We ran PBEsol, quasi-harmonic to first order, at constant pressure, with the electrons' part, if any on Tb₄PtGa₁₂ (Im-3m, #229) and found that its constant-pressure heat capacity at 300 K calculated with PBEsol is 422 J/(mol K).
We ran r²SCAN on TeO₂ (Ima2, #46) and found that its phonon entropy at 50 K is 10.5 J/(mol K), its phonon entropy at 100 K is 26.7 J/(mol K), its phonon entropy at 200 K is 54.6 J/(mol K), its phonon entropy at 298 K is 76.5 J/(mol K), its phonon entropy at 600 K is 122.1 J/(mol K) and its phonon entropy at 1000 K is 158.7 J/(mol K). Experiment gives TeO2 (P41212) a standard entropy of 16.99 cal/(mol K) (298 K).
We ran r²SCAN on YAm₂O₆ (Immm, #71) and found that its formation energy relative to the convex hull is 0.0 meV per atom, its cohesive energy Ec is 6.02 eV/atom, its total DOS at the Fermi energy is 0.44 per eV per atom, its unenhanced Sommerfeld coefficient γ is 9.45 mJ/(mol K²), its ρ is 9.75 g/cm³ and its formation energy per atom including spin-orbit coupling is -3.259 eV/atom.
We ran r2SCAN+rVV10, harmonic on CaZnSe₂ (Pmn2₁, #31) and found that its maximum phonon frequency (r2SCAN) is 283 cm-1, its vibrational entropy S_vib at 298 K (r2SCAN) is 148.4 J/(mol K), its softest unstable phonon frequency calculated with the r2SCAN functional (negative, or 0 if there is none) is 0 cm-1, its single-axis r.m.s. atomic displacement √⟨u²⟩ of Zn at T = 0 K (r2SCAN with van der Waals correction) is 0.05104 Å, its average vibrational frequency of Zn (r2SCAN) is 133 cm-1 and its ⟨F⟩_Zn (r²SCAN) is 84 N/m.
We ran r²SCAN on Y₂CuGe₃ (Fmmm, #69) and found that its formation energy relative to the convex hull is 17 meV per atom, its cohesive energy Ec is 4.70 eV/atom, its total DOS at the Fermi energy is 0.26 per eV per atom, its unenhanced Sommerfeld coefficient γ is 3.72 mJ/(mol K²) and its ρ is 6.41 g/cm³.
When Na₃Cu₂NbO₆ (C2/m, #12) is calculated with a learned potential, harmonic, on a structure that the potential relaxed and DFT didn't, the edge ratio ν_high/ν_low of the lowest-lying vibrational band gap predicted by an ML potential (1 for a gapless spectrum) is 1.04, the ZPE (MLIP) is 58.9 meV per atom and the vibrational entropy at 298 K by a learned potential is 253 J/(mol K).
We ran r²SCAN on Au2Zn2Ga (Pmmn) and found that its formation energy relative to the convex hull is 40 meV per atom, its cohesive energy Ec is 2.70 eV/atom, its total DOS at the Fermi energy is 0.29 per eV per atom, its unenhanced Sommerfeld coefficient γ is 3.45 mJ/(mol K²), its ρ is 11.26 g/cm³ and its formation energy per atom including spin-orbit coupling is -0.193 eV/atom.
When Li4FeSbO6 (C2) is calculated with r2SCAN+U, the constant-volume heat capacity at 50 K is 18 J/(mol K), the constant-volume heat capacity at 100 K is 73 J/(mol K), the constant-volume heat capacity at 200 K is 175 J/(mol K), the constant-volume heat capacity at 298 K is 228 J/(mol K), the constant-volume heat capacity at 600 K is 278 J/(mol K) and the constant-volume heat capacity at 1000 K is 292 J/(mol K).
We ran r2SCAN+rVV10 on Sc₂SbTe (P4/mmm, #123) and found that its formation energy relative to the convex hull is 40 meV per atom, its cohesive energy Ec is 4.68 eV/atom, its total DOS at the Fermi energy is 0.47 per eV per atom, its unenhanced Sommerfeld coefficient γ is 4.40 mJ/(mol K²), its ρ is 5.61 g/cm³ and its formation energy per atom including spin-orbit coupling is -1.241 eV/atom.
We ran r2SCAN+U on AgNiF₆ (R-3, #148) and found that its phonon entropy at 50 K is 13.6 J/(mol K), its phonon entropy at 100 K is 51.2 J/(mol K), its phonon entropy at 200 K is 128.8 J/(mol K), its phonon entropy at 298 K is 190.4 J/(mol K), its phonon entropy at 600 K is 317.6 J/(mol K) and its phonon entropy at 1000 K is 416.8 J/(mol K).
When MgBe₂Te₃ (Cc, #9) is calculated with r²SCAN, the lowest optical-branch frequency at the BZ center (negative for an imaginary mode) is 58.59 cm-1, the directionally averaged linear coefficient of thermal expansion (CTE) at 300 K is 7.617 ppm/K, the mode-averaged Grüneisen parameter at T = 300 K is 0.832, the molar heat capacity at constant pressure and 300 K is 132.00 J/(mol K) and the third-law entropy at 298.15 K is 181.02 J/(mol K).
We ran r2SCAN+U on SrVO₃ (P-1, #2) and found that its phonon entropy at 50 K is 9.5 J/(mol K), its phonon entropy at 100 K is 31.5 J/(mol K), its phonon entropy at 200 K is 74.0 J/(mol K), its phonon entropy at 298 K is 109.0 J/(mol K), its phonon entropy at 600 K is 184.0 J/(mol K) and its phonon entropy at 1000 K is 244.5 J/(mol K).
When AgAlSe₂ (P4₂/m, #84) is calculated with r²SCAN, the lowest optical-branch frequency at the BZ center (negative for an imaginary mode) is 32.33 cm-1, the directionally averaged linear coefficient of thermal expansion (CTE) at 300 K is 1.551 ppm/K, the linear thermal expansivity normal to the c-axis at 300 K is 5.280 ppm/K, the CTE ∥ c at 300 K is -5.907 ppm/K, the mode-averaged Grüneisen parameter at T = 300 K is 0.035 and the molar heat capacity at constant pressure and 300 K is 92.32 J/(mol K).
When V₃Mo₂Pd (P4/mmm, #123) is calculated with r²SCAN, the formation energy relative to the convex hull is 50 meV per atom, the cohesive energy Ec is 5.02 eV/atom, the total DOS at the Fermi energy is 0.73 per eV per atom, the unenhanced Sommerfeld coefficient γ is 10.26 mJ/(mol K²) and the ρ is 8.66 g/cm³.
When TaNi₅Rh₂ (Pbam, #55) is calculated with r²SCAN, the formation energy relative to the convex hull is 89 meV per atom, the cohesive energy Ec is 5.45 eV/atom, the total DOS at the Fermi energy is 0.68 per eV per atom, the unenhanced Sommerfeld coefficient γ is 12.88 mJ/(mol K²), the ρ is 11.51 g/cm³ and the formation energy per atom including spin-orbit coupling is -0.190 eV/atom.
When BiScO₃ (C2/c, #15) is calculated with r²SCAN, the phonon entropy at 50 K is 12.0 J/(mol K), the phonon entropy at 100 K is 34.5 J/(mol K), the phonon entropy at 200 K is 78.5 J/(mol K), the phonon entropy at 298 K is 115.5 J/(mol K), the phonon entropy at 600 K is 193.0 J/(mol K) and the phonon entropy at 1000 K is 254.5 J/(mol K).